DFT results

ScPtPdZn (space group I-4m2) / DFT (PBEsol) / volume of the unit cell 122.3 Å³ / number of atoms in the cell 8
monoclinic Nb₂Se₉ (space group C2/c) / r2SCAN+D3(BJ) / volume of the unit cell 1131 Å³ / number of formula units Z 4 / volume per atom 25.71 Å³
chalcopyrite zinc silicon arsenide (space group I4̄2d) / DFT (PBE) / volume of the unit cell 354.9 Å³ / number of formula units Z 4
rhombohedral Bi₂FeO₆Sc (space group R3) / MACE-MPA-0 (machine-learned potential) / volume of the unit cell (hexagonal axes) 410.1 Å³ / number of atoms in the cell 30
monoclinic Mg₁₅O₄₈RuSi₁₆ (space group Cm) / r2SCAN meta-GGA / volume of the unit cell 1314 Å³ / number of formula units Z 2
trigonal ordered Sc₀.₅In₀.₂₅Al₀.₂₅N (space group P3m1) / PET-OMat-S (machine-learned potential) / volume of the unit cell 111.4 Å³ / number of atoms in the cell 8
tetragonal HgO₆SrTi₂ (space group P4₂/nmc) / r2SCAN meta-GGA / volume of the unit cell 464.4 Å³ / number of formula units Z 4 / volume per atom 11.61 Å³
LaTiNO2 (space group I212121) / rVV10 / volume of the unit cell 253.7 Å³ / number of atoms in the cell 20